DFT results

Within r2SCAN, MnPd5Cd2 (space group C2/m) is found to have a total spin moment of 4.57 μB/formula unit.

Within BLYP, hexagonal Ni$_7$Au$_2$ (space group P-62m) (remark: another spin order may be lower) is found to have a net magnetic moment of 4.24 μB/formula unit.

cubic BaSrMnSbO$_6$ (space group F-43m) was studied in PBEsol (remark: another spin order may be lower), where its magnetic moment equals 4.0 μB/formula unit.

Within r2SCAN+rVV10, trigonal Rb$_2$TiSb$_2$S$_6$ (space group P-3) is found to have a total magnetic moment per formula unit of 0.00 μB.

monoclinic CsHf(OH)$_5$ (space group Cm) was studied in r2SCAN, where its magnetic moment equals 0.00 μB/formula unit.

Within r2SCAN, triclinic Ag$_2$CdSiSeS$_3$ (space group P1) is found to have a total magnetic moment per formula unit of 0.00 μB.

orthorhombic Fe$_6$Co$_5$Ni (space group Pmmm) was studied in LDA (remark: another spin order may be lower), where its magnetic moment per formula unit equals 25.55 μB.

Within r2SCAN, CaCu2SiSe4 (space group I-42m) is found to have a total spin moment per formula unit of 0.00 μB.

hexagonal CaPd$_3$Ga$_2$ (space group P6/mmm) was studied in r2SCAN, where its magnetic moment equals 0.00 μB per formula unit.

Within r2SCAN+rVV10, tetragonal HgAl$_2$S$_4$ (space group I-42m) is found to have a magnetic moment of 0.00 μB per formula unit.

orthorhombic AgZnInTe$_3$ (space group C222$_1$) was studied in r2SCAN+rVV10, where its magnetic moment equals 0.00 μB/formula unit.

Within r2SCAN, Sc2MnSi2 (space group P4/mbm) is found to have a magnetic moment per formula unit of 0.00 μB.

Within r2SCAN, tetragonal NpCdPb$_2$ (space group P4/mmm) is found to have a total spin moment of 0.00 μB/formula unit.

Within r2SCAN+rVV10, tetragonal Ba$_2$OTe (space group P4/nmm) is found to have a magnetic moment of 0.00 μB/formula unit.

triclinic Mn$_{12}$CP$_{23}$ (space group P1) was studied in r2SCAN (remark: the magnetic order is undecided), where its magnetic moment equals 0.07 μB/formula unit.

Within MS1, orthorhombic VOCl (vanadium oxymonochloride) (space group Pmmn) (remark: other calculations of this phase find no net moment) is found to have a total spin moment of 2.00 μB/formula unit.

tetragonal Co$_2$Pt$_4$AuNi (space group P4mm) was studied in r2SCAN (remark: another spin order may be lower), where its total spin moment equals 6.48 μB/formula unit.

Within PBE, orthorhombic YNiIn$_2$ (space group Cmcm) is found to have a net moment per formula unit of 0.00 μB.

cubic LaMg$_2$Al (space group F-43m) was studied in r2SCAN, where its net moment per formula unit equals 0.00 μB.

rhombohedral LuFe$_2$O$_4$ (space group R-3m) was studied in r2SCAN0 (remark: in its own antiferromagnetic order), where its magnetic moment per formula unit equals 0.00 μB.

Within r2SCAN+U, triclinic Cs$_3$Cu$_4$Hg(SO$_4$)$_8$ (space group P1) (remark: the magnetic order is undecided) is found to have a total magnetic moment of 7.00 μB per formula unit.

SrCu5Ga7 (space group Imm2) was studied in r2SCAN, where its magnetic moment per formula unit equals 0.00 μB.

Eu4La4Sb3As (space group Amm2) was studied in HSE06 (remark: another spin order may be lower), where its total spin moment per formula unit equals 30.60 μB.

Within r2SCAN, KCuHfS3 (space group Cmcm) is found to have a total magnetic moment of 0.00 μB/formula unit.

Within r2SCAN+U, monoclinic NaSrFeIrO$_6$ (space group P2$_1$) is found to have a total spin moment of 0.00 μB per formula unit.

tetragonal CoPd$_3$ (space group I4/mmm) was studied in PBEsol, where its magnetic moment equals 2.93 μB/formula unit.

Within r2SCAN, orthorhombic YAg$_3$PdO$_4$ (space group Pnma) is found to have a total magnetic moment of 0.00 μB/formula unit.

cubic Ba$_2$MnIrO$_6$ (space group Fm-3m) was studied in r2SCAN+U, where its net moment per formula unit equals 2.0 μB.

Within r2SCAN, orthorhombic UOsAl (space group Cmcm) is found to have a magnetic moment per formula unit of 0.00 μB.

tetragonal Rh$_5$CdGa$_4$ (space group P4/mmm) was studied in r2SCAN, where its net magnetic moment equals 0.00 μB/formula unit.

rhombohedral KCrSe$_2$ (space group R-3m) was studied in r2SCAN+rVV10 (remark: the magnetic order is undecided), where its magnetic moment per formula unit equals 3.0 μB.

Within PBEsol, trigonal Pr$_2$O$_3$ (dipraseodymium trioxide) (space group P-3m1) (remark: other calculations of this phase find no net moment) is found to have a total magnetic moment of 4.0 μB per formula unit.